DFT results

Crystal, Space group, Functional, Result
Zr3CuP, "Cmcm, #63", HSE06, volume of the conventional unit cell (Z = 4) 391.6 Å³
Ho3ScO6, "R-3, #148", r2SCAN+rVV10, unit cell volume (hexagonal axes) 823.8 Å³; number of formula units Z 6
YCu, Pm-3m, MS2, unit cell volume 41.22 Å³; number of formula units Z 1
TaMo, "Pm-3m, #221", PET-OMAD-S (machine-learned potential), unit cell volume 32.61 Å³; number of formula units Z 1
double perovskite La2FeCrO6, "P21/c, #14", r2SCAN+U, unit-cell volume 240.4 Å³; number of formula units Z 2; volume per atom 12.02 Å³
PbHgSTe, "P4/mmm, #123", PET-MAD-S 1.6 (machine-learned potential), volume of the conventional unit cell 112.9 Å³; number of atoms in the cell 4
ZnCd3Hg4Te8, "Cm, #8", PET-OMAD-S (machine-learned potential), unit cell volume 1076 Å³; number of formula units Z 2
Mg5Zn, "Amm2, #38", HSE06, unit-cell volume (Z = 2) 255.1 Å³